Ir2CuAl4 (R-3m) by r²SCAN → unit-cell volume (hexagonal axes, Z = 3) 306.7 Å³
ordered In0.75Ga0.25Se (#121) by CHGNet 0.3.0 (machine-learned potential) → unit-cell volume (16 atoms) 448.6 Å³
M'-O4TaY by MACE-MPA-0 (machine-learned potential) → unit-cell volume 152.8 Å³, number of atoms in the cell 12, volume per atom 12.73 Å³
Ag2In4Ni (#166) by r²SCAN → unit-cell volume (hexagonal axes) 456.1 Å³, number of atoms in the cell 21, volume per atom 21.72 Å³
VO2F (Imma) by vdW-DF-C09 → unit-cell volume (Z = 4) 199.9 Å³
B4TbV (#65) by PBE → unit-cell volume (Z = 4) 242.4 Å³
HfTe (I41md) by PBEsol → unit-cell volume (8 atoms) 182.0 Å³, volume per atom 22.75 Å³
CoMgO2 (#11) by PBE+U → unit-cell volume (16 atoms) 155.5 Å³
HgPb2Sn2Te5 (#99) by PET-OMAD-S (machine-learned potential) → unit-cell volume (Z = 1) 304.7 Å³
MgO3Zn2 (#156) by PBE → unit-cell volume (12 atoms) 147.9 Å³, volume per atom 12.32 Å³
Ag5Mg4Ti (#123) by PET-OMat-S (machine-learned potential) (remark: doubtful: it relaxed to a cell whose proportions differ from the given one's by over 8%) → unit-cell volume 183.2 Å³, number of atoms in the cell 10
AlInO3 (#155) by PBEsol → unit-cell volume (hexagonal axes, Z = 6) 317.7 Å³